Simulation summary

Compound, Space group, Functional, Unscreened plasma frequency [eV], √⟨v_F²⟩ [×10⁵ m/s], Resistivity–mean free path product (ρλ) [×10⁻¹⁶ Ω m²], Smallest intraband plasma frequency [eV], Maximum plasma frequency [eV], Resistivity × MFP along the best axis [×10⁻¹⁶ Ω m²]
monoclinic Sr2Cu6ZnAl, C2/m, DFT (r2SCAN), 4.01, 5.49, 17.6, 3.35, 4.35, 15.2